{"compound": "Hf2Co3Zn", "space_group": "No. 166", "method": "DFT (r2SCAN)", "bare intraband plasma frequency ħω_p [eV]": 3.66, "smallest eigenvalue of the unscreened plasma frequency tensor [eV]": 3.51, "position of the lowest plasmon resonance [eV]": 15.67, "negative of the ratio of the real to the imaginary part of the permittivity at 633 nm": 0.06, "opaque-surface solar absorptance α_sol [%]": 39, "T_vis of a 10 nm film [%]": 19}